Compound	Space group	Functional	Average total dielectric constant (electronic + ionic)	Average polar optical phonon energy ħω_po [meV]	Mean energy of the phonon modes ⟨E_ph⟩ [meV]
chalcopyrite MgSnAs2	I-42d	r2SCAN	12.0	32	22
MgCdSe2	P3m1	r2SCAN	8.0	31	19
Zr2O(PO4)2	Cmce	r2SCAN	10.8	80	60